DFT results

Br3Ti (space group Cmcm)
functional: r²SCAN+U+rVV10
unit cell volume: 457.0 Å³
number of formula units Z: 4
volume per atom: 28.56 Å³

Bi6EuGe5Te15 (space group P31m)
functional: r²SCAN+rVV10
unit cell volume (27 atoms): 860.2 Å³

Mg2SrY (space group P4/mmm)
functional: MACE-MPA-0 (machine-learned potential)
unit cell volume: 125.8 Å³
number of formula units Z: 1
volume per atom: 31.46 Å³

CuNi3Pb4Zr4 (space group P-43m)
functional: DFT (r2SCAN)
cell volume V: 240.6 Å³
number of atoms in the cell: 12
volume per atom: 20.05 Å³